DFT results

MgAuGe [F-43m] by r2SCAN meta-GGA -> modulus of rigidity 27.2 GPa, elastic modulus 73.6 GPa, Poisson coefficient 0.35, ρ 8.22 g/cm³, bulk modulus −V(∂P/∂V) 83.1 GPa, universal anisotropic index 0.41
Ga4AlN2As3 [No. 160] by DFT (PBEsol) -> Debye temperature from elastic constants 364.4 K
Cr4CN [No. 119] by r2SCAN meta-GGA -> average volume per atom 9.6 Å³ per atom
Y2AlSi2 [No. 71] by r2SCAN meta-GGA -> elastic constant C11 176 GPa, elastic constant C12 55.1 GPa, elastic constant C13 54.4 GPa, elastic constant C22 133 GPa, elastic constant C23 61.1 GPa, elastic constant C33 188 GPa
V4ZnAlC2 [No. 187], +3% axial strain in the [1-100] direction by r2SCAN+D3(BJ) -> theoretical bandgap energy 0.00 eV
Ca3Ni2Ge4 [No. 12] by r2SCAN meta-GGA -> reflectivity for light of wavelength 450 nm 38 %, reflectivity for light of wavelength 550 nm 45 %, reflectivity for light of wavelength 633 nm 48 %, reflectivity for light of wavelength 650 nm 46 %
1L-MoSe2/1L-HfNCl by r2SCAN+rVV10 with HSE06 band edges -> conduction-band edge of the top layer above that of the bottom layer 0.307 eV
LaRhSi [No. 198] by r2SCAN meta-GGA -> absorption cross section per unit volume of a small sphere in water from 400 to 700 nm 17 μm²/μm³, absorption cross section per unit volume of a small sphere in water from 700 to 1350 nm 4.1 μm²/μm³
MgZn3O4 [Cm] by r2SCAN meta-GGA -> average volume per atom 11.8 Å³ per atom
Cd3PtO2(BO3)2 [C2/m] by r2SCAN shifted to the HSE06 gap -> direct-transition absorption onset at α = 1 × 10⁴ cm⁻¹ 3.80 eV, theoretical absorption onset energy minus bandgap 0.42 eV, direct-transition absorption onset at α = 10 × 10⁴ cm⁻¹ 4.39 eV, α at 589 nm (direct transitions only) 0.00 per μm, limiting efficiency of a 0.5-micrometre-thick solar cell based on the direct absorption spectrum 0.5 %
YBiI6 [No. 5] by r2SCAN+rVV10 -> B_0 12 GPa
AgCuCdSiS4 [I-4], Al on Si's site by r2SCAN with HSE06 band edges -> number of unpaired electrons in the 0 charge state 1, number of unpaired electrons in the -1 charge state 0.00
Ti2NbAl [No. 63] by r2SCAN meta-GGA -> mean Bader charge on titanium atoms 0.82 e, mean Bader charge on niobium atoms -0.70 e, mean Bader charge on aluminum atoms -0.94 e
Cs6Mn3Cl14 [No. 143] by r2SCAN+U+rVV10 -> average atomic basin volume of cesium from Bader analysis 38.2 Å3, average atomic basin volume of manganese from Bader analysis 12.0 Å3, average atomic basin volume of chlorine from Bader analysis 34.7 Å3
FeNiP [No. 119] by r2SCAN meta-GGA -> unscreened plasma energy of the conduction electrons 2.59 eV, lowest principal unscreened plasma frequency 1.63 eV, lowest plasmon energy 21.52 eV, LSPR quality factor −ε′/ε″ (λ = 633 nm) 0.04, percentage of solar radiation absorbed by an opaque slab 42 %, visible transmittance T_vis at a film thickness of 10 nm 22 %
V13Pd3 [No. 38], v(V)^{0} (site 3 of 7), supercell of 32 atoms, under palladium-rich conditions by GAM (remark: doubtful: it includes the strain energy of another functional's geometry) -> E_form 3.65 eV